According to r2SCAN, tetragonal SrRh4Sb2 (#136) has a mean Bader charge (Sr) of 1.37 e, a mean Bader charge (Rh) of -0.41 e and a mean Bader charge (Sb) of 0.13 e. According to r2SCAN+rVV10, monoclinic MnTi4Te8 (#12) has a mean Bader charge (Mn) of 0.93 e, a mean Bader charge (Ti) of 1.46 e and a mean Bader charge (Te) of -0.85 e. According to r2SCAN, MgPtO2 (Cmmm) has a mean Bader charge (Mg) of 1.75 e, a mean Bader charge (Pt) of 0.81 e and a mean Bader charge (O) of -1.28 e. At the r2SCAN+rVV10 level, monoclinic C15H11Br2N3Zn (#15) shows a mean Bader charge (Zn) of 1.17 e, a mean Bader charge (C) of 0.21 e, a mean Bader charge (N) of -1.34 e, a mean Bader charge (H) of 0.10 e and a mean Bader charge (Br) of -0.66 e. At the r2SCAN level, trigonal Mg2Rh3Bi (#164) shows a mean Bader charge (Mg) of 1.60 e, a mean Bader charge (Rh) of -1.17 e and a mean Bader charge (Bi) of 0.31 e. According to r2SCAN+rVV10, orthorhombic YCuSnTeSe2 (#63) has a mean Bader charge (Y) of 1.89 e, a mean Bader charge (Cu) of 0.19 e, a mean Bader charge (Sn) of 0.95 e, a mean Bader charge (Te) of -0.90 e and a mean Bader charge (Se) of -1.07 e. At the r2SCAN+rVV10 level, rhombohedral RbK2BiI6 (#146) shows a mean Bader charge (Rb) of 0.83 e, a mean Bader charge (K) of 0.84 e, a mean Bader charge (Bi) of 1.24 e and a mean Bader charge (I) of -0.62 e. At the r2SCAN level, hexagonal FeGaCm3S7 (#173) shows a mean Bader charge (Fe) of 1.07 e, a mean Bader charge (Ga) of 1.32 e, a mean Bader charge (Cm) of 1.89 e and a mean Bader charge (S) of -1.15 e. According to r2SCAN, orthorhombic Rb2Au3 (#71) has a mean Bader charge (Rb) of 0.75 e and a mean Bader charge (Au) of -0.50 e. According to r2SCAN+rVV10, RbPb2YCl8 (P2/m) has a mean Bader charge (Rb) of 0.86 e, a mean Bader charge (Pb) of 1.37 e, a mean Bader charge (Y) of 2.19 e and a mean Bader charge (Cl) of -0.72 e. At the r2SCAN+rVV10 level, orthorhombic Ba3Sb2F (#63) shows a mean Bader charge (Ba) of 1.34 e, a mean Bader charge (Sb) of -1.57 e and a mean Bader charge (F) of -0.88 e. According to r2SCAN, monoclinic aluminum phosphate (#4) has a mean Bader charge (Al) of 2.61 e, a mean Bader charge (P) of 3.95 e and a mean Bader charge (O) of -1.64 e.